{"compound": "rhombohedral MoS2", "system": "Y(Mo) defect, site fraction 1/12", "method": "r²SCAN+D3(BJ)", "substitution energy E_sub [eV]": 0.51}
{"compound": "Sr3Cr2O8", "space_group": "R-3m, rhombohedral", "system": "(01-15) surface, outermost layer O, subsurface 2 O", "method": "DFT-r2SCAN", "mean in-plane tensile surface stress [N/m]": 0.9}